Calculated properties

Task: estimate the DFT-PBEsol result for SrYAl4 (space group I-4m2).
Answer: cell volume (12 atoms) 289.1 Å³

Q: What does MACE-MPA-0 (machine-learned potential) give for BaMgOS (space group R3m)?
A: The cell volume (hexagonal axes, Z = 3) is 244.1 Å³.

Task: estimate the MACE-MPA-0 (machine-learned potential) result for SnHg3Se2Te2 (space group Fmm2).
Answer: cell volume 898.5 Å³ and number of atoms in the cell 32

Task: estimate the hybrid DFT (HSE06) result for K4Pt2TeSe3 (space group Cm).
Answer: cell volume (20 atoms) 577.8 Å³ and volume per atom 28.89 Å³

Q: What does r2SCAN+rVV10 give for CdZnSSe (space group Pmm2)?
A: The cell volume (4 atoms) is 94.69 Å³.

Task: estimate the DFT-PBE result for wurtzite SiC.
Answer: cell volume 42.01 Å³ and number of formula units Z 2

Q: What does DFT (LDA) give for Sn6Ge8SiC5 (space group Pm)?
A: The cell volume is 380.8 Å³ and the number of formula units Z is 1.

Q: What does PET-OMat-S (machine-learned potential) give for KNaTa2O6 (space group Amm2)?
A: The cell volume is 256.7 Å³, the number of formula units Z is 2 and the volume per atom is 12.83 Å³.

Task: estimate the SevenNet-0 (machine-learned potential) result for CdMg4ZnSe6 (space group P3m1).
Answer: cell volume (Z = 1) 323.3 Å³

Q: What does DFT (LDA) give for W3Ir (space group Pm-3n)?
A: The cell volume (Z = 2) is 121.0 Å³.

Task: estimate the r2SCAN+U result for CaMnTeO6 (space group P312).
Answer: cell volume (Z = 1) 111.7 Å³ and volume per atom 12.41 Å³

Q: What does WC give for ScHf4Fe5 (space group P4/mmm)?
A: The cell volume is 149.6 Å³, the number of atoms in the cell is 10 and the volume per atom is 14.96 Å³.